Computed values

Ca2SrAs2 (space group P-3m1) by r²SCAN + SOC → intrinsic Seebeck coefficient at 900 K with DOS scattering -421 μV K⁻¹
PtAgF5 (space group C2/c) by r²SCAN + SOC (remark: The undoped crystal's own electrons and holes change the coefficient by 10 μV/K or more up to 10²⁰ per cm³ at 600 K and up to 10²¹ at 900 K, and the second set's often at heavier doping and lower temperature too. Those values, of which some even have their sign reversed, hang on the gap, and on giving electrons and holes the same relaxation time. r2SCAN usually makes a gap too narrow. HSE06 gives these bands a gap of 1.82 eV; The holes are so heavy that they may hop rather than move in bands, which the calculation assumes) → intrinsic Seebeck coefficient at 300 K with DOS scattering -643 μV K⁻¹, intrinsic Seebeck coefficient at 600 K with DOS scattering -547 μV K⁻¹, intrinsic Seebeck coefficient at 900 K with DOS scattering -441 μV K⁻¹
Ga2Se5 (space group C2/m) by r²SCAN + SOC → intrinsic Seebeck coefficient at 900 K with DOS scattering -695 μV K⁻¹
As2S3 (arsenious sulfide) (space group C2/m) by r²SCAN + SOC (remark: The undoped crystal's own electrons and holes change the coefficient by 10 μV/K or more up to 10¹⁹ per cm³ at 900 K, and the second set's often at heavier doping and lower temperature too. Those values hang on the gap, and on giving electrons and holes the same relaxation time. r2SCAN usually makes a gap too narrow) → intrinsic Seebeck coefficient at 600 K with DOS scattering -593 μV K⁻¹, intrinsic Seebeck coefficient at 900 K with DOS scattering -504 μV K⁻¹
Rb3Sb2Br9 (space group P-3m1) by r²SCAN + SOC → intrinsic Seebeck coefficient at 900 K with DOS scattering 232 μV K⁻¹
NbBr4 (niobium(IV) bromide) (space group C2/m) by r²SCAN + SOC (remark: The undoped crystal's own electrons and holes change the coefficient by 10 μV/K or more up to 10¹⁸ per cm³ at 600 K and up to 10¹⁹ at 900 K, and the second set's often at heavier doping and lower temperature too. Those values, of which some even have their sign reversed, hang on the gap, and on giving electrons and holes the same relaxation time. r2SCAN usually makes a gap too narrow. HSE06 gives these bands a gap of 1.75 eV; The holes are so heavy that they may hop rather than move in bands, which the calculation assumes) → intrinsic Seebeck coefficient at 600 K with DOS scattering -871 μV K⁻¹, intrinsic Seebeck coefficient at 900 K with DOS scattering -581 μV K⁻¹
CaBi2O4 (space group Imma) by HSE06 + SOC → intrinsic Seebeck coefficient at 900 K with DOS scattering -359 μV K⁻¹
Na2MgPb (space group P63/mmc) by HSE06 + SOC → intrinsic Seebeck coefficient at 300 K with DOS scattering 10 μV K⁻¹, intrinsic Seebeck coefficient at 600 K with DOS scattering 16 μV K⁻¹
Na3AlAs2 (space group Ibam) by HSE06 + SOC → intrinsic Seebeck coefficient at 900 K with DOS scattering -860 μV K⁻¹
ordered AlSb0.5P0.5 (space group P-4m2) by HSE06 + SOC → intrinsic Seebeck coefficient at 600 K with DOS scattering -162 μV K⁻¹, intrinsic Seebeck coefficient at 900 K with DOS scattering -251 μV K⁻¹
MgIn2Te4 (magnesium indium telluride) (space group I-4) by HSE06 + SOC → intrinsic Seebeck coefficient at 900 K with DOS scattering -863 μV K⁻¹
SnPtO4 (space group I41md) by r²SCAN + SOC (remark: The undoped crystal's own electrons and holes change the coefficient by 10 μV/K or more up to 10¹⁸ per cm³ at 900 K, and the second set's often at heavier doping and lower temperature too. Those values hang on the gap, and on giving electrons and holes the same relaxation time. r2SCAN usually makes a gap too narrow. HSE06 gives these bands a gap of 2.63 eV) → intrinsic Seebeck coefficient at 900 K with DOS scattering -706 μV K⁻¹
HoP5 (space group P21/m) by HSE06 → intrinsic Seebeck coefficient at 300 K with DOS scattering -360 μV K⁻¹, intrinsic Seebeck coefficient at 600 K with DOS scattering -348 μV K⁻¹, intrinsic Seebeck coefficient at 900 K with DOS scattering -318 μV K⁻¹
MgCdZn2Te4 (space group I-42m) by r²SCAN + SOC → intrinsic Seebeck coefficient at 900 K with DOS scattering -883 μV K⁻¹
GeRuSe (space group Pmn21) by HSE06 + SOC → intrinsic Seebeck coefficient at 600 K with DOS scattering -511 μV K⁻¹, intrinsic Seebeck coefficient at 900 K with DOS scattering -452 μV K⁻¹
Pt2NiSe6 (space group C2/m) by HSE06 + SOC → intrinsic Seebeck coefficient at 300 K with DOS scattering -131 μV K⁻¹, intrinsic Seebeck coefficient at 600 K with DOS scattering 12 μV K⁻¹, intrinsic Seebeck coefficient at 900 K with DOS scattering 50 μV K⁻¹
SnCaBa2Te4 (space group P2/m) by r²SCAN + SOC → intrinsic Seebeck coefficient at 900 K with DOS scattering -849 μV K⁻¹
Ag3SbS3 (silver orthothioantimonite) (space group P21/c) by r²SCAN + SOC → intrinsic Seebeck coefficient at 900 K with DOS scattering -746 μV K⁻¹
Mo3KSe3 (space group P63/m) by HSE06 + SOC → intrinsic Seebeck coefficient at 600 K with DOS scattering -10 μV K⁻¹, intrinsic Seebeck coefficient at 900 K with DOS scattering -5 μV K⁻¹
ordered Cd0.8Zn0.2Te (space group R3m) by HSE06 + SOC → intrinsic Seebeck coefficient at 900 K with DOS scattering -721 μV K⁻¹
AgLuSi (space group P-62m) by r²SCAN + SOC (remark: The undoped crystal's own electrons and holes change the coefficient by 10 μV/K or more up to 10²¹ per cm³ at 300 K, up to 10²¹ at 600 K and up to 10²¹ at 900 K, and the second set's often at heavier doping and lower temperature too. Those values, of which some even have their sign reversed, hang on the overlap, and on giving electrons and holes the same relaxation time. r2SCAN can close a real gap. HSE06 gives these bands no gap) → intrinsic Seebeck coefficient at 300 K with DOS scattering -18 μV K⁻¹, intrinsic Seebeck coefficient at 600 K with DOS scattering -25 μV K⁻¹, intrinsic Seebeck coefficient at 900 K with DOS scattering -23 μV K⁻¹
PdSeO3 (palladium(II) selenite) (space group P21/m) by r²SCAN + SOC (remark: The undoped crystal's own electrons and holes change the coefficient by 10 μV/K or more up to 10¹⁸ per cm³ at 900 K, and the second set's often at heavier doping and lower temperature too. Those values hang on the gap, and on giving electrons and holes the same relaxation time. r2SCAN usually makes a gap too narrow. HSE06 gives these bands a gap of 2.80 eV) → intrinsic Seebeck coefficient at 900 K with DOS scattering 195 μV K⁻¹
Sb4SiTe7 (space group P-3m1) by HSE06 + SOC → intrinsic Seebeck coefficient at 300 K with DOS scattering 100 μV K⁻¹, intrinsic Seebeck coefficient at 600 K with DOS scattering 58 μV K⁻¹, intrinsic Seebeck coefficient at 900 K with DOS scattering 37 μV K⁻¹
ordered Sn0.5Ge0.5S (space group Pmc21) by HSE06 + SOC → intrinsic Seebeck coefficient at 600 K with DOS scattering 275 μV K⁻¹